Simulation summary

r2SCAN meta-GGA gives TaRu (P4/mmm) a main component Vzz of the EFG tensor at Ta of 1.73 ×10²¹ V/m², an asymmetry parameter of the electric field gradient at Ta of 0.00, a Ta NQCC (absolute value) of 132 MHz, a maximum tantalum nuclear quadrupole resonance (NQR) frequency of 28.3 MHz, a main component Vzz of the EFG tensor at Ru of 2.39 ×10²¹ V/m² and an asymmetry parameter of the electric field gradient at Ru of 0.00.